r2SCAN meta-GGA gives MgScCrS4 (space group Imma) (at 600 K) a 50% thermal conductivity accumulation frequency at 100 nm grain size of 71 cm-1 and a 90% thermal conductivity accumulation frequency at 100 nm grain size of 197 cm-1. r2SCAN meta-GGA predicts that β-Ga2O3 (space group C2/m) has a one-dimensional r.m.s. amplitude of vibration of gallium atoms at 0 K of 0.036 angstrom and a one-dimensional r.m.s. amplitude of vibration of oxygen atoms at 0 K of 0.052 angstrom. r2SCAN+rVV10 predicts that PtSnS4 (space group P2/m) has a distance to the convex hull of 7 meV atom⁻¹, a cohesive energy Ec of 4.15 eV per atom, a mass per unit volume of 5.85 g/cm³ and a ΔEf with SOC of -0.498 eV per atom. r2SCAN meta-GGA predicts that Y2Sc3 (space group I4/mmm) has a formation energy of 0.08 eV per atom. r2SCAN meta-GGA predicts that Co2Ga3 (space group P-3m1) has a Co 3d PDOS at EF (states/eV/Co atom) of 1.16, a Ga 4s PDOS at EF (states/eV/Ga atom) of 0.024 and a Ga 4p PDOS at EF (states/eV/Ga atom) of 0.19. HSE06 hybrid DFT gives In5GaAs3Sb3 (space group P3m1) a computed E_gap of 0.00 eV. r2SCAN+SOC predicts that electrons in YCuZnAs2 (space group P3m1) (remark: The undoped crystal's own electrons and holes change the coefficient by 10 μV/K or more up to 10¹⁸ per cm³ at 300 K, up to 10¹⁹ at 600 K and up to 10²⁰ at 900 K, and the second set's often at heavier doping and lower temperature too. Those values, of which some even have their sign reversed, hang on the gap, and on giving electrons and holes the same relaxation time. r2SCAN usually makes a gap too narrow. HSE06 gives these bands a gap of 0.37 eV) has a thermoelectric power at 900 K and a carrier density of 1e+18 cm⁻³ of 1 uV/K, a thermoelectric power at 900 K and a carrier density of 1e+19 cm⁻³ of -36 uV/K, a thermoelectric power at 900 K and a carrier density of 1e+20 cm⁻³ of -227 uV/K and a thermoelectric power at 900 K and a carrier density of 1e+21 cm⁻³ of -146 uV/K. r2SCAN meta-GGA predicts that In2O3 (space group C2/m) (-3% biaxial strain in the (001) plane) has a lattice parameter a of 13.29 angstrom, a cell length b of 3.211 angstrom, a lattice parameter c of 8.500 angstrom, a mass per unit volume of 7.749 g/cm³, a ⟨dNN⟩ of 2.113 angstrom and a min. In–1NN distance of 2.049 angstrom. Experimentally, unstrained In2O3 (phase not stated) has a density of 7.179 g/cm³ (cubic).